{"formula": "lithium metathioborate", "sg": "I-42d, No. 122", "xc": "r2SCAN", "shear modulus μ [GPa]": 41, "E-modulus [GPa]": 105}
{"formula": "TlHgVO5", "sg": "C2/c, No. 15", "xc": "r2SCAN", "EFG asymmetry (Tl)": 0.28, "Vzz at the V nucleus [×10²¹ V/m²]": 1.25, "EFG asymmetry (V)": 0.60, "magnitude of the V quadrupole coupling constant [MHz]": 1.57, "highest-frequency V NQR line [MHz]": 0.325}
{"formula": "GeAsP", "sg": "P21", "case": "holes", "xc": "r2SCAN+SOC", "remark": "The undoped crystal's own electrons and holes change the coefficient by 10 μV/K or more up to 10¹⁸ per cm³ at 900 K, and the second set's often at heavier doping and lower temperature too. Those values hang on the gap, and on giving electrons and holes the same relaxation time. r2SCAN usually makes a gap too narrow. HSE06 gives these bands a gap of 1.42 eV", "Seebeck coefficient (1e+18 cm⁻³ doping, 600 K) [uV/K]": 648, "Seebeck coefficient (1e+19 cm⁻³ doping, 600 K) [uV/K]": 450, "Seebeck coefficient (1e+20 cm⁻³ doping, 600 K) [uV/K]": 260, "Seebeck coefficient (1e+21 cm⁻³ doping, 600 K) [uV/K]": 102}
{"formula": "LaYIrPd", "sg": "F-43m, No. 216", "xc": "vdW-DF-C09", "electronic density of states near the Fermi level (within about 0.2 eV) [states/eV per atom]": 0.598, "average Fermi velocity [10⁵ m/s]": 5.457}
{"formula": "ZnNiCrO(PO4)2", "sg": "Pnma, No. 62", "xc": "r2SCAN+U", "energy above the convex hull [meV per atom]": 53, "crystallographic density Dx [g/cc]": 4.03}
{"formula": "Ba3Pd2ThO9", "sg": "P-3m1, No. 164", "xc": "r2SCAN", "energy above the convex hull [meV per atom]": 66, "cohesive energy [eV atom⁻¹]": 5.33, "crystallographic density Dx [g/cc]": 7.53, "spin-orbit-corrected formation energy per atom [eV atom⁻¹]": -2.278}
{"formula": "BaSrMn2O5", "sg": "P4/mmm, No. 123", "xc": "r2SCAN+U", "square root of the per-axis mean-square displacement (MSD) of Ba at 298 K [angstrom]": 0.074, "square root of the per-axis mean-square displacement (MSD) of Sr at 298 K [angstrom]": 0.068, "square root of the per-axis mean-square displacement (MSD) of Mn at 298 K [angstrom]": 0.058, "square root of the per-axis mean-square displacement (MSD) of O at 298 K [angstrom]": 0.079}
{"formula": "ScAlTa2O8", "sg": "Cmmm, No. 65", "xc": "r2SCAN+rVV10", "hole effective mass (harmonic mean over directions) [m₀]": 1.923}
{"formula": "Sb2TeSe2", "sg": "R3m, No. 160", "case": "substitutional N on the Te site", "xc": "HSE06", "(0/-1) acceptor level above the valence band [eV]": 0.00, "(0/-1) acceptor level below the conduction band [eV]": 0.64}
{"formula": "ordered Sn0.5Ge0.25Si0.25", "sg": "C2, No. 5", "case": "uniaxial [100] strain of +2.4%", "xc": "PBEsol", "calculated bandgap energy [eV]": 0.00}
{"formula": "MgNiZn2", "sg": "I4/mmm, No. 139", "xc": "r2SCAN", "magnitude of the Ni quadrupole coupling constant [MHz]": 1.29, "highest-frequency Ni NQR line [MHz]": 0.643, "Vzz at the Zn nucleus [×10²¹ V/m²]": -3.05, "EFG asymmetry (Zn)": 0.00, "magnitude of the Zn quadrupole coupling constant [MHz]": 9.00, "highest-frequency Zn NQR line [MHz]": 2.70}
{"formula": "CsNa2Bi", "sg": "P-3m1, No. 164", "xc": "r2SCAN+rVV10", "valence-band hole effective mass within the ab plane [m₀]": 1.3, "hole effective mass along the c axis [m₀]": 2.2}
{"formula": "Ba6RhPtAg", "sg": "P-31c, No. 163", "xc": "r2SCAN", "intraband plasma frequency [eV]": 1.91, "RMS Fermi velocity [×10⁵ m/s]": 3.44, "ρ0λ product [×10⁻¹⁶ Ω m²]": 50.0, "minimum plasma frequency [eV]": 1.67, "ħω_p (max) [eV]": 2.01, "best-axis ρλ [×10⁻¹⁶ Ω m²]": 46.2}
{"formula": "Ca2Fe2O7", "sg": "Fd-3m", "xc": "r2SCAN+U", "d ln M/d ln V": 1.03, "B [GPa]": 143}
{"formula": "SrLa2MgRh", "sg": "P4/mmm, No. 123", "xc": "r2SCAN", "shear modulus μ [GPa]": 19.8, "E-modulus [GPa]": 51.1, "Poisson's ratio": 0.29, "crystallographic density Dx [g/cc]": 4.82, "B [GPa]": 39.4, "universal elastic anisotropy index": 0.49}
{"formula": "SmSI(0001) [R-3m]/Ca3Ti2O7(100) [Cmc21]", "xc": "r2SCAN+rVV10", "work of separation [J m⁻²]": 0.27, "shortest film–substrate distance [angstrom]": 3.34, "interface dipole [eV]": 0.03}
{"formula": "Ca2CrN3", "sg": "P-1, No. 2", "case": "holes", "xc": "r2SCAN+SOC", "remark": "The undoped crystal's own electrons and holes change the coefficient by 10 μV/K or more up to 10¹⁹ per cm³ at 900 K, and the second set's often at heavier doping and lower temperature too. Those values, of which some even have their sign reversed, hang on the gap, and on giving electrons and holes the same relaxation time. r2SCAN usually makes a gap too narrow. HSE06 gives these bands a gap of 2.04 eV", "(S²σ/τ)_max at T = 300 K [×10¹⁰ W/(m K² s)]": 13, "(S²σ/τ)_max at T = 600 K [×10¹⁰ W/(m K² s)]": 16, "(S²σ/τ)_max at T = 900 K [×10¹⁰ W/(m K² s)]": 14}
{"formula": "Y2Fe3Si5", "sg": "P4/mnc, No. 128", "xc": "r2SCAN", "elastic constant C11 [GPa]": 309, "elastic constant C12 [GPa]": 58.3, "elastic constant C13 [GPa]": 77.9, "elastic constant C33 [GPa]": 221, "elastic constant C44 [GPa]": 113, "elastic constant C66 [GPa]": 109}
{"formula": "LiAg3Pt2O6", "sg": "C2/m", "xc": "r2SCAN", "hole effective mass along the c axis [m₀]": 1.9, "effective hole mass mh along the reciprocal axis a* [m₀]": 2.9, "hole effective mass along the b axis [m₀]": 3.4}
{"formula": "Fe4Co2SnSi", "sg": "P-4m2, No. 115", "xc": "r2SCAN", "bare Drude plasma energy [eV]": 5.52, "minimum principal-axis bare plasma energy ħω_p,min [eV]": 5.31, "lowest-energy plasmon [eV]": 20.05, "localised surface plasmon Q factor (−ε1/ε2) for 633 nm light": 0.16, "opaque-surface solar absorptance α_sol [%]": 40, "T_lum (film thickness 10 nm) [%]": 23}
{"formula": "SrSc12S19", "sg": "P63/mmc", "xc": "r2SCAN", "cell volume per atom [Å^3/atom]": 22.5}
{"formula": "C2H4CuN8O2", "sg": "P-1, No. 2", "xc": "r2SCAN+rVV10", "elastic constant C45 [GPa]": -3.5, "elastic constant C46 [GPa]": 2.7, "elastic constant C56 [GPa]": 0.0}
{"formula": "CsBaMn2I8", "sg": "P-3", "xc": "r2SCAN+U+rVV10", "magnetization M [μB/atom]": 0.75}
{"formula": "CsBa2O6At", "sg": "R-3", "xc": "PET-MAD-S 1.6 (machine-learned potential)", "cell volume per atom [Å^3/atom]": 19.7}
{"formula": "B1 barium telluride", "case": "Li interstitial, growth conditions giving the lowest defect formation energy", "xc": "r2SCAN+rVV10 with HSE06 band edges", "defect formation energy with EF halfway between the VBM and CBM [eV]": -0.58}
{"formula": "Ba2EuI6", "sg": "P-62m", "xc": "r2SCAN+rVV10", "conduction-band density-of-states effective mass [m₀]": 0.32, "effective density of states at the conduction band edge at 300 K [cm⁻³]": 4.6e+18, "separation between the lowest conduction band and the next one of the same spin [eV]": 1.00, "spin splitting between the conduction band edges [eV]": 0.07, "density of states effective mass of holes [m₀]": 38, "effective density of states in the valence band at 300 K [cm⁻³]": 6e+21}
{"formula": "Pa2Br8Cl", "sg": "C2/m, No. 12", "xc": "r2SCAN+rVV10", "barycentre of the filled part of the Cl 3p band referenced to the valence band edge Ev [eV]": -4.18}
{"formula": "ordered Mg0.25Cd0.75S", "sg": "P-43m, No. 215", "case": "S vacancy, growth conditions giving the lowest defect formation energy", "xc": "r2SCAN+rVV10 with HSE06 band edges", "defect formation energy with EF halfway between the VBM and CBM [eV]": 1.57}
{"formula": "In5S8", "sg": "F-43m", "xc": "r2SCAN", "real relative permittivity (n² − k²) at 633 nm": 6.3, "imaginary part of the relative permittivity at 633 nm": 0.47}
{"formula": "Y2GeS", "sg": "I-42d, No. 122", "case": "using the In2GeS cell parameters", "xc": "r2SCAN", "remark": "without LO-TO splitting", "maximum zone-center phonon frequency (no LO-TO splitting) [cm⁻¹]": 323}
{"formula": "MgSnSi2O6", "case": "sheet, two layers, parallel, Sn over Si", "xc": "LDA", "remark": "doubtful", "CBM depth below vacuum [eV]": 1.24}
{"formula": "BaAg2SiTe3S", "sg": "Cm, No. 8", "case": "electrons as charge carriers", "xc": "r2SCAN+SOC", "remark": "The undoped crystal's own electrons and holes change the coefficient by 10 μV/K or more up to 10¹⁸ per cm³ at 900 K, and the second set's often at heavier doping and lower temperature too. Those values hang on the gap, and on giving electrons and holes the same relaxation time. r2SCAN usually makes a gap too narrow. HSE06 gives these bands a gap of 1.28 eV", "(S²σ/τ)_max at T = 300 K [×10¹⁰ W/(m K² s)]": 5.3, "(S²σ/τ)_max at T = 600 K [×10¹⁰ W/(m K² s)]": 17, "(S²σ/τ)_max at T = 900 K [×10¹⁰ W/(m K² s)]": 30}